DFT results

compound & symmetry & method & remark & result \\
\hline
CoNi & R-3m & DFT-HSE06 & - & cell volume V (hexagonal axes, Z = 3) 71.08 Å³ \\
GaOZr$_{6}$ & R-3 & DFT-PBEsol & - & unit-cell volume (hexagonal axes) 455.6 Å³; number of formula units Z 3 \\
rubidium dichloroiodide & R-3m & DFT-r2SCAN & - & cell volume (hexagonal axes) 405.5 Å³; number of formula units Z 3 \\
Ga & Cmcm & DFT-PBEsol & - & unit cell volume 72.71 Å³; number of atoms in the cell 4 \\
Co2Ge & Pnma & MACE-MPA-0 (machine-learned potential) & - & conventional cell volume (Z = 4) 138.9 Å³ \\
Se & P3121 & r2SCAN+D3(BJ) & doubtful: it relaxed to a cell whose proportions differ from the given one's by over 8% & unit cell volume 81.05 Å³; number of atoms in the cell 3 \\
CeNi$_{2}$Sn & Pmma & DFT-r2SCAN & - & unit cell volume (8 atoms) 150.9 Å³; volume per atom 18.86 Å³ \\
CaCu$_{2}$O$_{2}$ & I4$_{1}$/amd & DFT (LDA) & - & unit cell volume (Z = 4) 243.5 Å³ \\
AsCsRu & P4/nmm & r2SCAN+rVV10 & - & unit-cell volume (Z = 2) 208.1 Å³ \\
Al$_{2}$As$_{3}$B$_{2}$P & Cm & DFT-r2SCAN & - & unit cell volume 282.9 Å³; number of formula units Z 2; volume per atom 17.68 Å³ \\
Co2PtPd & Pmmm & DFT-PBE & - & unit cell volume (Z = 1) 53.61 Å³ \\
strontium metaborate & Cccm & B3LYP & - & unit cell volume 309.3 Å³; number of atoms in the cell 28 \\
Fe6BSi2 & P-62m & DFT-HSE06 & - & conventional cell volume 98.89 Å³; number of formula units Z 1; volume per atom 10.99 Å³ \\
AsBe$_{4}$Zr$_{3}$ & R-3m & r2SCAN+rVV10 & - & cell volume V (hexagonal axes, 24 atoms) 362.4 Å³ \\
As$_{2}$Ge$_{2}$O & Cmc2$_{1}$ & DFT-PBEsol & - & unit cell volume 419.1 Å³; number of atoms in the cell 20; volume per atom 20.95 Å³ \\
TaNbW8Mo2 & Cm & HSE12s+SOC & - & cell volume 384.5 Å³; number of atoms in the cell 24 \\
MgSi & Pnma & DFT-PBEsol & - & volume of the unit cell 149.4 Å³; number of formula units Z 4; volume per atom 18.68 Å³ \\
fluoroperovskite CaF$_{3}$Tl & - & PET-OMat-S (machine-learned potential) & - & unit cell volume (Z = 1) 91.83 Å³; volume per atom 18.37 Å³ \\
In$_{3}$Pt$_{2}$Y$_{2}$ & C2/m & PET-MAD-S 1.6 (machine-learned potential) & - & unit cell volume 310.3 Å³; number of formula units Z 2; volume per atom 22.17 Å³ \\
Fe$_{3}$Na$_{3}$O$_{12}$Te$_{2}$ & Ia-3d & r2SCAN+U & - & cell volume V 1974 Å³; number of atoms in the cell 160; volume per atom 12.34 Å³ \\
hafnium tritelluride & P2$_{1}$/m & rev-vdW-DF2 & - & unit cell volume (8 atoms) 230.2 Å³; volume per atom 28.78 Å³ \\
BaO$_{6}$Sr$_{2}$Te & P2$_{1}$/c & DFT-r2SCAN & - & cell volume (40 atoms) 599.2 Å³ \\
hcp tantalum metal & P6$_{3}$/mmc & DFT-PBE & - & volume of the conventional unit cell 37.36 Å³; number of atoms in the cell 2 \\
BaK$_{2}$Ni$_{2}$P$_{2}$ & C2/m & r2SCAN+rVV10 & - & volume of the unit cell 329.1 Å³; number of atoms in the cell 14; volume per atom 23.51 Å³ \\